DFT (PBEsol) gives PdCuZnAl (space group P4mm) a density of states within about 0.4 eV of the Fermi energy of 0.273 states/eV per atom.
DFT (r2SCAN) gives the V_N^× defect (next to 6 In) in cubic YIn3N4 (space group Pm-3m, #221) (supercell of 32 atoms) a density of states within about 0.4 eV of the Fermi energy of 0.161 states/eV per atom.